Computed values

Crystal & System & Functional & Remark & Energetically favoured charge state throughout the gap [e] \\
\hline
GaAs (gallium(III) arsenide) & Si_As-Li_i complex & HSE06 hybrid DFT & shallow levels aren't counted & 0 \\